Within r2SCAN0, Ba2Hg(BO3)2 (Pbca) is found to have a cell volume V of 765.6 Å³ and a number of formula units Z of 4.

monoclinic Be3CdSe2Te2 (No. 5) was studied in TM, where its cell volume V equals 350.0 Å³, its number of atoms in the cell equals 16 and its volume per atom equals 21.88 Å³.